Computed values

## Sr2SnSb2 (P4/mbm)
r2SCAN+rVV10 results
field gradient Vzz (Sr): 2.70 ×10²¹ V/m²
field gradient's asymmetry (Sr): 0.18
quadrupole coupling size (Sr): 19.9 MHz
highest NQR line (Sr): 3.31 MHz
field gradient Vzz (Sn): -23.2 ×10²¹ V/m²
field gradient's asymmetry (Sn): 0.00

## CsBr3 (Pnma)
r2SCAN+rVV10 results
electron density of states mass: 10 m_e
effective density of conduction states at 300 K: 8.1e+20 per cm³
distance to the next conduction band: 0.00 eV
hole mass: 3.2 m_e
hole density of states mass: 6.1 m_e
effective density of valence states at 300 K: 3.8e+20 per cm³

## InSbV2O8 (P2)
B3PW91 results
computed band gap: 3.73 eV

## SrCaY2Au4Zn4 (C2/m), (001) biaxial strain, ε = +2.4%
r2SCAN results
longest distance from Zn to its first shell of neighbours: 2.642 Å
strain normal to the (001) plane: -2.190 %

## InGa2Cl7 (Pna21)
HSE06 results
computed least direct gap: 4.61 eV
computed band gap with spin-orbit coupling: 4.58 eV

## silver(I) tellurate (C2/m), temp. 300 K
r2SCAN results
median speed (heat carriers along the best direction): 3.0 km/s
median lifetime (heat carriers along the best direction): 1.4 ps

## Ti8C2N (C2/m)
r2SCAN results
permittivity at 633 nm (ε1): 3.8
permittivity at 633 nm (ε2): 19

## LiMn2MoO4 (I4/mmm)
r2SCAN+U results
magnetic moment: 0.00 μB per atom

## Sc3Cu2 (P4/mbm)
r2SCAN results
colour CIELAB (L*): 77
colour CIELAB (a*): 4
colour CIELAB (b*): 20
colour CIELAB (C*): 20

## Y3IrO6 (10-11) (R-3), half a layer of Ir termination above O and O
r2SCAN results
work function: 5.08 eV

## C2H10Ce2F10N2 (C2/c), CB electrons
HSE06 + SOC results
remark: The electrons are so heavy that they may hop rather than move in bands, which the calculation assumes
Seebeck coefficient at 900 K (doping 1e+18 per cm³): -907 μV/K
Seebeck coefficient at 900 K (doping 1e+19 per cm³): -708 μV/K
Seebeck coefficient at 900 K (doping 1e+20 per cm³): -510 μV/K
Seebeck coefficient at 900 K (doping 1e+21 per cm³): -311 μV/K

## Ca2Rh5InP2 (P4/mbm)
r2SCAN results
remark: metallic, and in good metals electrons carry most of the heat
bulk over shear modulus: 2.20
longitudinal sound speed: 5.30 km/s
transverse sound speed: 2.82 km/s
mean sound speed: 3.15 km/s
Debye temperature: 369 K
minimum lattice thermal conductivity: 0.94 W/(m K)

## KPbSb (P4/nmm)
LDA results
remark: without LO-TO splitting
highest zone-center phonon: 115 cm⁻¹

## dititanium trioxide (P-1)
HSE06 results
computed least direct gap: 1.73 eV

## PtGeTe (Pca21)
r2SCAN+rVV10 results
formation energy: -0.50 eV per atom

## Ti3Rh2Pt (P4/mmm)
r2SCAN results
nearest neighbours (Ti–Rh): 2.63 Å
nearest neighbours (Ti–Pt): 2.79 Å